First-principles data

Compound & Space group & Method & Result \\
\hline
Ba2 Bi1 In1 O6 & Fm$\bar{3}$m, No. 225 & DFT-r2SCAN & nearest-neighbour Bi–O distance 2.09 angstrom; nearest-neighbour In–O distance 2.14 angstrom; nearest-neighbour Ba–O distance 2.99 angstrom \\
Au6 Mn1 Zn2 & C2/m, No. 12 & DFT-r2SCAN & nearest-neighbour Mn–Au distance 2.67 angstrom; nearest-neighbour Au–Zn distance 2.68 angstrom \\
C3H8ON2 & Fdd2 & r²SCAN+rVV10 & nearest-neighbour H–N distance 1.02 angstrom; nearest-neighbour C–H distance 1.09 angstrom; nearest-neighbour C–O distance 1.25 angstrom \\
Al3 Cu2 Sr2 & C2/m, No. 12 & DFT-r2SCAN & nearest-neighbour Cu–Al distance 2.51 angstrom; nearest-neighbour Sr–Cu distance 3.11 angstrom \\
MnNiPd14 & P4/mmm & DFT-r2SCAN & nearest-neighbour Ni–Pd distance 2.71 angstrom; NN Pd–Pd separation 2.72 angstrom; nearest-neighbour Mn–Pd distance 2.73 angstrom \\
Ba1 La1 Mn2 Se5 & P4/mmm, No. 123 & r²SCAN+rVV10 & nearest-neighbour Mn–Se distance 2.46 angstrom; nearest-neighbour La–Se distance 3.11 angstrom; nearest-neighbour Ba–Se distance 3.50 angstrom \\
Ca1 Pd3 Pt2 & P6/mmm, No. 191 & DFT-r2SCAN & NN Pd–Pd separation 2.66 angstrom; nearest-neighbour Pd–Pt distance 2.68 angstrom; nearest-neighbour Ca–Pt distance 3.08 angstrom \\
Ba2 In3 Rh2 & C2/m, No. 12 & DFT-r2SCAN & nearest-neighbour Rh–In distance 2.72 angstrom; nearest-neighbour Ba–Rh distance 3.08 angstrom \\
C2 Ru1 Ta4 & Cmcm, No. 63 & DFT-r2SCAN & nearest-neighbour Ta–C distance 2.18 angstrom; nearest-neighbour Ta–Ru distance 2.56 angstrom \\
Br6 K1 Ti1 Tl2 & P$\bar{1}$, No. 2 & r²SCAN+U+rVV10 & nearest-neighbour Ti–Br distance 2.58 angstrom; nearest-neighbour K–Br distance 3.16 angstrom; nearest-neighbour Tl–Br distance 3.30 angstrom \\
Au1 Sb1 Sn4 & Cmcm, No. 63 & DFT-r2SCAN & nearest-neighbour Au–Sn distance 2.73 angstrom; nearest-neighbour Au–Sb distance 2.94 angstrom; NN Sn–Sn separation 2.97 angstrom \\
CdH4 & P1 & r²SCAN+rVV10 & NN H–H separation 0.75 angstrom; NN Cd–Cd separation 2.87 angstrom \\
Zr2TcIr & Fm-3m & DFT-r2SCAN & nearest-neighbour Zr–Ir distance 2.84 angstrom; nearest-neighbour Zr–Tc distance 2.84 angstrom \\
In3 Mg4 Pt2 & C2/m, No. 12 & DFT-r2SCAN & nearest-neighbour Mg–Pt distance 2.67 angstrom; nearest-neighbour Pt–In distance 2.79 angstrom \\
BaZn3F9 & P6/mmm & DFT-r2SCAN & nearest-neighbour Zn–F distance 1.93 angstrom; nearest-neighbour Ba–F distance 3.09 angstrom \\
As2 Ir1 Ni1 Sr1 & I$\bar{4}$m2, No. 119 & DFT-r2SCAN & nearest-neighbour Ir–As distance 2.42 angstrom; nearest-neighbour Ni–As distance 2.42 angstrom; nearest-neighbour Sr–As distance 3.29 angstrom \\